1. vysotskite (PdS), native Pd interstitial (Pd_i): r2SCAN with HSE06 band edges (remark: further charges may be stable) (+/3+) defect level above the top of the valence band 0.22 eV, (+/3+) defect level below the bottom of the conduction band 0.63 eV
2. AgTaO3 in R-3c, no. 167, O-site F (F_O): r2SCAN with HSE06 band edges (remark: further charges may be stable) (0/+) defect level above the top of the valence band 3.37 eV, (0/+) defect level below the bottom of the conduction band 0.00 eV
3. Ag4P2S7 in C2/c, interstitial Ag: DD-RSH-CAM (−/+) defect level above the top of the valence band 2.19 eV, (−/+) defect level below the bottom of the conduction band 1.21 eV
4. Lu5GaS9 in P-1, no. 2, vacancy on the S sublattice (V_S), 2i site at (0.09, 0.98, 0.81): DFT-HSE06 (remark: further charges may be stable) (+/2+) defect level above the top of the valence band 1.84 eV, (+/2+) defect level below the bottom of the conduction band 0.92 eV, (0/+) defect level above the top of the valence band 2.46 eV, (0/+) defect level below the bottom of the conduction band 0.29 eV
5. Sb2S3 in C2/m, no. 12, H in an interstitial position (H_i): DFT-HSE06 (−/+) defect level above the top of the valence band 1.24 eV, (−/+) defect level below the bottom of the conduction band 0.36 eV
6. CaSe2O5 in Pbca, Li on Ca's site: r2SCAN with HSE06 band edges (−/0) defect level above the top of the valence band 1.23 eV, (−/0) defect level below the bottom of the conduction band 3.67 eV
7. Hf2N2Se in P6_3/mmc, no. 194, Hf-site Tb (Tb_Hf): r2SCAN with HSE06 band edges (remark: 4f levels left out) (−/0) defect level above the top of the valence band 0.01 eV, (−/0) defect level below the bottom of the conduction band 1.46 eV
8. CdBeS2 in I-42d, F on S's site: DFT-HSE06 (remark: further charges may be stable) (−/+) defect level above the top of the valence band 2.34 eV, (−/+) defect level below the bottom of the conduction band 1.19 eV